Computed values

| compound | space group | theory | remark | result |
|---|---|---|---|---|
| ZnTiN2 | P3m1 | r2SCAN | - | cell volume V 42.32 Å³; number of atoms in the cell 4 |
| LiTa2NbO8 (lithium tantalum niobium oxide) | C2, #5 | PBEsol | doubtful: the cell isn't fully relaxed | cell volume V 548.4 Å³; number of atoms in the cell 48 |
| Ca2CoC2N2 | Ibam, #72 | r2SCAN | - | cell volume V (Z = 4) 350.0 Å³; volume per atom 12.50 Å³ |
| geversite (PtSb2) | - | HSE06 | - | cell volume V (12 atoms) 270.2 Å³ |
| Cu2NiAg intermetallic | F-43m, #216 | WC | - | cell volume V (16 atoms) 201.5 Å³ |
| graphite (C) | P63/mmc | LDA | - | cell volume V 34.07 Å³; number of atoms in the cell 4; volume per atom 8.518 Å³ |
| HgCd3Se3Te | Cm, #8 | Stillinger-Weber (force field) | - | cell volume V 467.3 Å³; number of formula units Z 2; volume per atom 29.21 Å³ |
| SiGe | P3m1 | PET-MAD-S 1.6 (machine-learned potential) | - | cell volume V 171.1 Å³; number of formula units Z 4; volume per atom 21.39 Å³ |
| Cs3Au2Cl (cesium gold chloride) | Immm, #71 | PBEsol | - | cell volume V 524.7 Å³; number of atoms in the cell 12; volume per atom 43.72 Å³ |
| hexagonal LaCl3 | P63/m | PET-OMAD-S (machine-learned potential) | - | cell volume V (Z = 2) 218.5 Å³ |
| MgCrMn2B4 (magnesium chromium manganese boride) | Pmmm, #47 | HSE06 | - | cell volume V 70.51 Å³; number of atoms in the cell 8; volume per atom 8.814 Å³ |
| alpha-PbF2 | Pnma, #62 | r²SCAN+SOC | - | cell volume V 192.2 Å³; number of formula units Z 4 |
| Sr3PbSe4 | Pm-3m | r²SCAN+rVV10 | - | cell volume V 240.3 Å³; number of formula units Z 1 |
| AuBi2O2I3 | Cmme, #67 | r²SCAN+rVV10 | - | cell volume V 836.2 Å³; number of atoms in the cell 32 |
| RbSn intermetallic | C2/c, #15 | PBE | - | cell volume V (Z = 16) 1458 Å³ |
| Rh2NiSb3Te3 | P21/c, #14 | r2SCAN | - | cell volume V (Z = 4) 823.7 Å³ |